Computed values

DFT-r2SCAN predicts that tetragonal Cu2CdGeTe4 (space group I-42m, #121) (under an applied pressure of 0.5 GPa) has a unit-cell parameter a of 6.163 Å, a c lattice constant of 11.96 Å, a mass per unit volume of 6.015 g/cm^3, a ⟨dNN⟩ of 2.605 Å, a d_min(Cd–first shell) of 2.830 Å and a maximum first-shell bond length around cadmium of 2.830 Å. As measured, Cu2CdGeTe4 (tetragonal, I-42m) at ambient pressure has a = 6.14 Å (XRD) and a density of 6.05 g/cm³.

DFT-PBEsol gives K substituting for Ba (9-fold site) in Ba3Al2Sn3 (space group P21/m) (1 in 12) a unit-cell parameter a of 4.795 Å, a unit-cell edge length b of 16.28 Å, a c lattice constant of 6.845 Å, a ⟨d⟩ from the doped site to its 9 NNs of 3.580 Å and a volumetric strain based on volume per atom of -0.062 %.